First-principles data

We ran r2SCAN on YIr3Si2 [P6/mmm] and found that its states at the Fermi level is 0.30 per eV per atom. When LiPd2Cu9 [P-3m1] is calculated with PET-OMat-S (machine-learned potential), the lowest optical phonon at the zone centre (negative if imaginary) is 84.45 cm⁻¹. We ran r2SCAN on orthorhombic Y<sub>2</sub>CoGe<sub>6</sub> [Amm2] and found that its mean Bader charge (Y) is 1.66 e, its mean Bader charge (Co) is -0.59 e and its mean Bader charge (Ge) is -0.46 e. We ran r2SCAN on BaCa2Mg3 [P4/mmm] and found that its resistivity times mean free path along worst axis is 24.5 ×10⁻¹⁶ Ω m². When trigonal Hf<sub>5</sub>S<sub>6</sub>Te<sub>4</sub> [P3m1] ((0001) plane strained biaxially by +0.75%) is calculated with HSE06+D3(BJ), the calculated smallest direct gap is 0.738 eV. We ran r2SCAN on tetragonal BaAgAu<sub>2</sub>Ga [I-4m2] and found that its wavelength (dip in reflectance) is 460 nm and its reflectance (dip in reflectance) is 52 %. We ran r2SCAN on Y3Mg3CuSn2 [P-62m] and found that its mean Bader basin volume (Y) is 18.3 Å³, its mean Bader basin volume (Mg) is 8.3 Å³, its mean Bader basin volume (Cu) is 44.8 Å³ and its mean Bader basin volume (Sn) is 44.7 Å³. We ran r2SCAN on orthorhombic manganese selenide (MnSe) [Amm2] and found that its mean electron mass is 0.89 m_e. When ZrZnGe2 [P4/nmm] is calculated with r2SCAN, the mean Bader charge (Zr) is 1.49 e, the mean Bader charge (Zn) is 0.05 e and the mean Bader charge (Ge) is -0.77 e. When monoclinic CaPdF<sub>5</sub> [C2/c] is calculated with r2SCAN, the gap slope with pressure is -22.7 meV/GPa, the calculated gap slope with log volume is 1.71 eV, the calculated least direct gap slope with log volume is 1.15 eV, the log moment slope with log volume is 0.45 and the hydrostatic bulk modulus is 75.5 GPa. We ran r2SCAN+rVV10 on triclinic C<sub>36</sub>H<sub>34</sub>N<sub>4</sub>O<sub>4</sub> [P-1] and found that its hole mass (at 16° from the normal to the ac plane) is 1.4 m_e, its hole mass (at 5° from [101]) is 3.4 m_e and its hole mass (at 18° from [11−1]) is 15 m_e. We ran r2SCAN on TmCo6Si4 [P-6m2] (remark: 4f moments left out; the magnetic order is undecided) and found that its net moment is 0.00 μB/atom. We ran r2SCAN on CrAsO4 [Pnma] and found that its largest atomic moment is 2.37 μB, its magnetisation is 0.00 T and its lead of parallel spins over the best other order is -1 meV per magnetic atom. When Ba2Mn2Bi2O [P63/mmc] is calculated with r2SCAN+rVV10, the sizes of spin moments (with spin-orbit coupling, Mn) is 3.66 μB. We ran r2SCAN on tetragonal BaNb<sub>4</sub>O<sub>6</sub> [P4/mmm] and found that its volume is 13.1 Å³/atom. We ran r2SCAN with HSE06 band edges on interstitial Si (Si<sub>i</sub>) in trigonal BaSi<sub>4</sub>O<sub>9</sub> [P321] and found that its transition level above valence band (+4/+3) is 3.84 eV, its transition level below conduction band (+4/+3) is 2.61 eV, its transition level above valence band (+3/+2) is 3.94 eV, its transition level below conduction band (+3/+2) is 2.51 eV, its transition level above valence band (+2/0) is 4.36 eV and its transition level below conduction band (+2/0) is 2.09 eV.